{"formula": "C5H13Cl3N2Mg", "sg": "P21", "xc": "SevenNet-0+D3(BJ) (machine-learned potential)", "cell volume [Å³]": 510.4, "number of formula units Z": 2}
{"formula": "AuAl5Si4", "sg": "Amm2", "xc": "DFT-r2SCAN", "cell volume (Z = 16) [Å³]": 2984, "volume per atom [Å³]": 18.65}